{"formula": "SbIn", "sg": "C2/m", "xc": "PET-OMAD-S (machine-learned potential)", "cell volume [Å³]": 104.7, "number of atoms in the cell": 4}
{"formula": "tetragonal AgFeRh4Al2", "sg": "P4/mmm, no. 123", "xc": "PET-OMat-S (machine-learned potential)", "conventional cell volume (8 atoms) [Å³]": 113.3}
{"formula": "B19 WIr", "sg": "Pmma, no. 51", "xc": "GGA-PBEsol", "cell volume (Z = 2) [Å³]": 58.84}
{"formula": "orthorhombic CsSCN", "sg": "Pnma, no. 62", "xc": "PBEsol, at 300 K with vibrations, on the crystal relaxed again in that", "volume of the conventional unit cell (16 atoms) [Å³]": 435.8, "volume per atom [Å³]": 27.24}
{"formula": "rhombohedral Al4BNAs4", "sg": "R3m, no. 160", "xc": "mBEEF", "volume of the unit cell (hexagonal axes, Z = 3) [Å³]": 546.8}
{"formula": "rhombohedral Ga4NP2As", "sg": "R3m, no. 160", "xc": "GGA-PBE", "cell volume V (hexagonal axes) [Å³]": 461.1, "number of atoms in the cell": 24, "volume per atom [Å³]": 19.21}
{"formula": "trigonal VHf2S3Se3", "sg": "P3m1, no. 156", "xc": "rVV10", "volume of the unit cell (9 atoms) [Å³]": 204.7}
{"formula": "rhombohedral SnGeSi6", "sg": "R3m, no. 160", "xc": "GGA-PBE", "cell volume (hexagonal axes) [Å³]": 540.8, "number of atoms in the cell": 24}
{"formula": "monoclinic Li4(PO4)F", "sg": "P21, no. 4", "xc": "r2SCAN meta-GGA", "unit cell volume [Å³]": 192.6, "number of atoms in the cell": 20}
{"formula": "Sr2IrAl2", "sg": "C2/m", "xc": "HSE06 hybrid DFT", "volume of the conventional unit cell (20 atoms) [Å³]": 535.3}
{"formula": "InTaO2", "sg": "R-3m", "xc": "PET-OMAD-S (machine-learned potential)", "volume of the unit cell (hexagonal axes, 12 atoms) [Å³]": 195.7}
{"formula": "monoclinic Pb2Zn4SSe5", "sg": "Cm, no. 8", "xc": "HSE06 hybrid DFT", "unit cell volume (24 atoms) [Å³]": 641.7, "volume per atom [Å³]": 26.74}
{"formula": "orthorhombic Mg2Ge", "sg": "Pnma, no. 62", "xc": "GGA-PBEsol", "unit-cell volume (Z = 4) [Å³]": 238.7}
{"formula": "CuPN2", "sg": "I-42d", "xc": "HSEsol", "unit cell volume (Z = 4) [Å³]": 150.1, "volume per atom [Å³]": 9.380}
{"formula": "rhombohedral NiRhF6", "sg": "R-3, no. 148", "xc": "PET-OMat-S (machine-learned potential)", "unit-cell volume (hexagonal axes, 24 atoms) [Å³]": 303.1}
{"formula": "cubic NbPt2Al", "sg": "Fm-3m, no. 225", "xc": "BLYP", "unit cell volume [Å³]": 272.4, "number of atoms in the cell": 16}
{"formula": "cubic Mg3Ga", "sg": "Pm-3m, no. 221", "xc": "r2SCAN meta-GGA", "volume of the conventional unit cell [Å³]": 80.28, "number of formula units Z": 1}
{"formula": "rock-salt PbSe", "sg": "Fm-3m", "xc": "PET-OMat-S (machine-learned potential)", "unit-cell volume [Å³]": 240.4, "number of atoms in the cell": 8}
{"formula": "orthorhombic Tl2CuNiCl6", "sg": "Cmmm, no. 65", "xc": "r2SCAN meta-GGA", "volume of the conventional unit cell (Z = 2) [Å³]": 457.2}
{"formula": "half-Heusler NbCoSb", "xc": "r2SCAN meta-GGA", "unit-cell volume (12 atoms) [Å³]": 209.3, "volume per atom [Å³]": 17.44}
{"formula": "hexagonal YZr3N4", "sg": "P63/mmc, no. 194", "xc": "r2SCAN+SOC", "unit-cell volume (16 atoms) [Å³]": 201.4}
{"formula": "cubic SnH4", "sg": "I-43m, no. 217", "xc": "HSE06+D3", "remark": "doubtful: two programs disagree under rev-vdW-DF2", "cell volume [Å³]": 176.7, "number of atoms in the cell": 10}
{"formula": "orthorhombic HfTi2Ta3N6", "sg": "Pmm2, no. 25", "xc": "CHGNet 0.3.0 (machine-learned potential)", "conventional cell volume (12 atoms) [Å³]": 126.8}
{"formula": "trigonal CaTlO6I", "sg": "P312, no. 149", "xc": "GGA-PBEsol", "volume of the unit cell (9 atoms) [Å³]": 126.9}
{"formula": "MnTe", "sg": "I4/mmm", "xc": "r2SCAN+rVV10", "unit cell volume (Z = 10) [Å³]": 549.4}
{"formula": "monoclinic LiNi8Ga3O16", "sg": "Pm, no. 6", "xc": "r2SCAN meta-GGA", "cell volume V (Z = 1) [Å³]": 268.0, "volume per atom [Å³]": 9.570}
{"formula": "Ta3V2B2", "sg": "Cmmm", "xc": "r2SCAN meta-GGA", "cell volume (14 atoms) [Å³]": 180.7}
{"formula": "rhombohedral LuOH", "sg": "R-3m, no. 166", "xc": "PBE0-1/3", "cell volume V (hexagonal axes) [Å³]": 212.0, "number of atoms in the cell": 18, "volume per atom [Å³]": 11.78}
{"formula": "orthorhombic ScSi2", "sg": "Cmcm, no. 63", "xc": "PET-MAD-S 1.6 (machine-learned potential)", "unit cell volume (12 atoms) [Å³]": 203.9, "volume per atom [Å³]": 16.99}
{"formula": "trigonal HgCuSSe", "sg": "P3m1, no. 156", "xc": "r2SCAN meta-GGA", "unit cell volume [Å³]": 183.1, "number of formula units Z": 2, "volume per atom [Å³]": 22.88}
{"formula": "HfSeN2S", "sg": "I-4m2", "xc": "GGA-PBEsol", "cell volume V [Å³]": 153.9, "number of atoms in the cell": 10}
{"formula": "tetragonal CaIn2Sn", "sg": "P4/mmm, no. 123", "xc": "GGA-PBEsol", "volume of the conventional unit cell [Å³]": 101.0, "number of atoms in the cell": 4}